{"formula": "Am2ZnRaO5", "sg": "No. 140", "xc": "DFT (r2SCAN)", "effective density of valence states at 300 K [per cm³]": 8.1e+19, "distance to the next valence band of its spin [eV]": 0.01, "distance to the valence top of the other spin [eV]": 1.90}
{"formula": "Zn2Au9Sc3", "sg": "No. 71", "xc": "DFT (r2SCAN)", "states at Fermi level with spin-orbit coupling [per eV per atom]": 0.45}
{"formula": "Cd4MgS5", "sg": "No. 119", "xc": "BEEF-vdW", "lowest optical phonon at the zone centre (negative if imaginary) [cm⁻¹]": 34.98}
{"formula": "Zn2HgRb2Se4", "sg": "No. 12", "xc": "r²SCAN+rVV10", "electrons per atom (filled shells, Rb 4p)": 6.0, "band centre from the valence band top (filled shells, Rb 4p) [eV]": -11.33, "electrons per atom (filled shells, Hg 5d)": 10, "band centre from the valence band top (filled shells, Hg 5d) [eV]": -6.74, "electrons per atom (filled shells, Zn 3d)": 10, "band centre from the valence band top (filled shells, Zn 3d) [eV]": -6.86}